Calculated properties

Cr3Ge (P63/mmc); LDA; conventional cell volume 92.10 Å³; number of formula units Z 2
Ca6Bi2ON (Fm-3m); r2SCAN; conventional cell volume 919.2 Å³; number of formula units Z 4; volume per atom 22.98 Å³
Pt5La2Si3 (Ibam); r2SCAN; conventional cell volume 744.8 Å³; number of formula units Z 4
CoF3 (C2/c); HSE06; conventional cell volume (16 atoms) 207.8 Å³
AuInSn (F-43m); LDA; conventional cell volume 278.8 Å³; number of formula units Z 4
HfTa (P4/mmm); PBE; conventional cell volume (2 atoms) 40.65 Å³
Li2Mg(CO3)2 (C2/m); HSE06; conventional cell volume 214.5 Å³; number of atoms in the cell 22
rutile (TiO2); PBEsol; conventional cell volume 62.11 Å³; number of formula units Z 2; volume per atom 10.35 Å³
Zn2Ba2Si (C2/m); r2SCAN; conventional cell volume (20 atoms) 609.8 Å³
ordered Zr0.25Ti0.75O2 (Cm); PBEsol; conventional cell volume (24 atoms) 289.8 Å³
Mn2LaSi2 (I4/mmm); PET-OMat-S (machine-learned potential); conventional cell volume (10 atoms) 170.6 Å³
VTa2HfC3 (R3m); PET-OMat-S (machine-learned potential); conventional cell volume (hexagonal axes) 257.1 Å³; number of atoms in the cell 21; volume per atom 12.24 Å³
InAuMg (F-43m); r2SCAN; conventional cell volume 268.6 Å³; number of formula units Z 4
Re2AuNaO8 (I-4); r2SCAN; conventional cell volume (Z = 2) 334.0 Å³
SnSe (I4/mmm); LDA; conventional cell volume 211.4 Å³; number of formula units Z 4
Ti4SiO (P2/m); PBEsol; conventional cell volume 82.70 Å³; number of formula units Z 1; volume per atom 13.78 Å³